Calculated properties

Crystal	Space group	Method	Orientationally averaged effective hole mass (harmonic average) [m_e]
orthorhombic Ge2O8SiTi	Pmmm	vdW-DF3-opt2	1.566